Calculated properties

1. LaScPd2 (P4/mmm, no. 123): DFT (r2SCAN) cell volume 83.84 Å³, number of atoms in the cell 4
2. germanium dibromide (P-3m1, no. 164): r2SCAN+rVV10 cell volume 87.15 Å³, number of atoms in the cell 3, volume per atom 29.05 Å³